Calculated properties

Q: What does HSE06 hybrid DFT give for Ba2SrCaSe4 (P2/m)?
A: The electronic permittivity is 4.80, the refractive index is 2.19, the birefringence is 0.011, the reflectance below the gap is 0.139 and the electronic polarisability is 34.1 Å³ per formula unit.

Q: What does r2SCAN+rVV10 give for LuBr₂Cl (C2/m, No. 12)?
A: The mean Bader charge (Lu) is 2.07 e, the mean Bader charge (Br) is -0.68 e and the mean Bader charge (Cl) is -0.72 e.

Q: What does r2SCAN meta-GGA give for Ca₂BiO₂(AsO₄) (Cmc2₁, No. 36)?
A: The electron Frohlich coupling is 3.30, the electron polaron binding is 186 meV, the hole Frohlich coupling is 9.29 and the mean longitudinal polar phonon is 54 meV.

Task: estimate the r2SCAN+U result for MnSnGeO₆(101) surface (P4₂nm, No. 102) (outermost layer O, subsurface GeO, from the bulk band edges).
Answer: surface ionization energy 7.9 eV

Q: What does r2SCAN meta-GGA give for Na₂MgCdF₆ (P2₁/c, No. 14)?
A: The energy above hull is 20 meV/atom, the cohesive energy is 4.10 eV/atom and the density is 3.96 g/cm³.

Task: estimate the r2SCAN+rVV10 result for Cr2Se2BrCl (Pmm2).
Answer: energy above hull 17 meV/atom, cohesive energy 3.67 eV/atom and density 4.64 g/cm³

Task: estimate the r2SCAN+rVV10 result for the rhombohedral Ni₃S₂ (01-12)/trigonal MgCl₂ (0001) interface (remark: this method failed a lab check: work of separation).
Answer: work of separation 0.27 J/m²

Q: What does r2SCAN meta-GGA give for Ba₄ScNb₃O₁₂ (Im-3m, No. 229)?
A: The states at the Fermi level is 0.27 per eV per atom.

Q: What does r2SCAN meta-GGA give for Fr₄CuSi₂O₇ (P-1, No. 2)?
A: The mean Bader basin volume (Fr) is 39.8 Å³, the mean Bader basin volume (Cu) is 14.2 Å³, the mean Bader basin volume (Si) is 2.9 Å³ and the mean Bader basin volume (O) is 17.7 Å³.

Task: estimate the HSE06 hybrid DFT result for the Ga_Ge–Fᵢ pair in Ge.
Answer: binding energy (positive if they attract) (Ga_Ge(-1) + F_i(+1) → Ga_Ge–F_i(0)) 0.71 eV and binding energy (positive if they attract) (Ga_Ge(-1) + F_i(-1) → Ga_Ge–F_i(-2)) -0.28 eV

Task: estimate the r2SCAN+rVV10 result for glassy Sn-Si-W-O (cation ratio Sn:Si:W = 50:30:20) (remark: a learned potential made the glass; this method failed its lab check; its conductivities tend to be low).
Answer: Allen-Feldman thermal conductivity (600 K) 0.593 W/(m K)

Task: estimate the r2SCAN meta-GGA result for Pt3Rh2Al (Cmmm) (on the lattice of Pt3Cu2Al).
Answer: bulk modulus 312 GPa

Q: What does r2SCAN meta-GGA give for Tl₃Al₂(PO₄)₃ (Pnma, No. 62)?
A: The energy above hull is 0.0 meV/atom, the cohesive energy is 5.29 eV/atom, the density is 5.55 g/cm³ and the formation energy with spin-orbit coupling is -2.375 eV/atom.

Task: estimate the HSE06+BSE result for Mg₂SiO₄ (I-42d, No. 122).
Answer: binding energy of the lowest direct exciton 0.743 eV, energy of the lowest bright exciton 5.696 eV and refractive index at 589 nm with excitons 1.694
Experimentally, Mg2SiO4 (olivine) has a refractive index of 1.651 (at 589 nm, mean index).

Q: What does rev-vdW-DF2 give for Ti5NbAl6 (Immm)?
A: The density of states within about 0.4 eV of the Fermi level is 0.802 states/eV per atom.

Q: What does r2SCAN+rVV10 give for YPt₇Al₂ (I4/mmm, No. 139)?
A: The density is 15.24 g/cm³, the energy above competing phases is 67 meV/atom, the cohesive energy is 6.32 eV/atom and the states at Fermi level is 0.28 per eV per atom.